Calculations on SrMgSn₂O₆ [R3, no. 146] with DFT (PBEsol) yield a volume of the unit cell (hexagonal axes) of 381.7 Å³ and a number of atoms in the cell of 30.
Calculations on CsCrBrCl₂ [Cc, no. 9] with r²SCAN+rVV10 yield a volume of the unit cell of 1117 Å³, a number of formula units Z of 8 and a volume per atom of 27.92 Å³.
Calculations on ZrNb [P2₁/m, no. 11] with vdW-DF yield a unit-cell volume of 84.45 Å³ and a number of formula units Z of 2.
With LAK, we obtain for α-PbO2-type tin dioxide a conventional cell volume of 145.6 Å³ and a number of atoms in the cell of 12.
With DFT-LDA, we obtain for CaAgGa₃ [I4̄m2, no. 119] a volume of the unit cell (Z = 2) of 188.2 Å³.
Calculations on Mo₂IrNiSi₂ [F4̄3m, no. 216] with PET-OMat-S (machine-learned potential) yield a unit cell volume of 1502 Å³ and a number of atoms in the cell of 96.
With r2SCAN meta-GGA, we obtain for In₂Al₅As₄Bi₃ [R3m, no. 160] a unit-cell volume (hexagonal axes, Z = 3) of 1186 Å³ and a volume per atom of 28.25 Å³.
With optB86b-vdW, we obtain for Cr3Si-type Nb₃Si a volume of the conventional unit cell of 131.6 Å³, a number of formula units Z of 2 and a volume per atom of 16.45 Å³.
Calculations on cubic perovskite strontium ferrate(IV) [Pm3̄m, no. 221] with MACE-MPA-0 (machine-learned potential) yield a unit cell volume (5 atoms) of 60.29 Å³.
Calculations on Y2PdAu [P4/mmm] with r2SCAN meta-GGA yield a unit cell volume (Z = 1) of 89.00 Å³.
With DFT (PBEsol), we obtain for TiMoCo₂Si₂ [Pmc2₁, no. 26] a volume of the unit cell (Z = 2) of 149.3 Å³.
Calculations on B₄N₃P [P3m1, no. 156] with r²SCAN-L yield a volume of the conventional unit cell (Z = 1) of 58.10 Å³.
With DFT (PBE), we obtain for VWC₂ [P6₃/mmc, no. 194] a unit cell volume (16 atoms) of 157.4 Å³.
With PET-OMAD-S+D3(BJ) (machine-learned potential), we obtain for PbFCl-type BaFI a cell volume (6 atoms) of 160.1 Å³ and a volume per atom of 26.68 Å³.
With r²SCANh, we obtain for Sr₂₄Ti₇SiO₄₀ [I4̄m2, no. 119] a unit cell volume of 2151 Å³ and a number of atoms in the cell of 144.
With WC, we obtain for LaRh2Ge2 [I4/mmm] a unit-cell volume (10 atoms) of 183.9 Å³.
Calculations on BaMo3Se3 [P63/m] with optPBE-vdW yield a volume of the conventional unit cell of 322.2 Å³ and a number of formula units Z of 2.
Calculations on Sn₂Si₃ [Imma, no. 74] with GFN1-xTB (tight binding) yield a cell volume V of 515.0 Å³, a number of atoms in the cell of 20 and a volume per atom of 25.75 Å³.
With GFN1-xTB (tight binding), we obtain for Ga₄SbAs₃ [P3m1, no. 156] a unit cell volume of 202.3 Å³, a number of formula units Z of 1 and a volume per atom of 25.28 Å³.
With r2SCAN meta-GGA, we obtain for Mo₂NF₅ [P4/mmm, no. 123] a cell volume V (Z = 1) of 128.2 Å³ and a volume per atom of 16.03 Å³.
With DFT (PBE), we obtain for RuSi [F-43m] a conventional cell volume of 150.2 Å³ and a number of atoms in the cell of 8.
Calculations on CuSn7O8 [I4mm] with DFT-LDA yield a unit cell volume (Z = 2) of 528.3 Å³.
Calculations on CrCu₅ [Cmmm, no. 65] with PET-OMat-S (machine-learned potential) (remark: not the ground state) yield a unit cell volume of 147.5 Å³ and a number of formula units Z of 2.
Calculations on TlNb₁₂WO₃₃ [Pmmm, no. 47] with r2SCAN meta-GGA yield a cell volume V of 713.9 Å³, a number of atoms in the cell of 47 and a volume per atom of 15.19 Å³.